First-principles data

[DFT-HSE06] VIrGe (F-43m), (100) surface, ending in half a plane of Ir over VGe, from the bulk band edges: surface electron affinity = 3.6 eV
[DFT-HSE06] ordered Mg0.5Hg0.5S (R3m), (01-18) slab, top layer HgS (out of MgHgS2), then MgHgS2, from the bulk band edges: surface electron affinity = 4.9 eV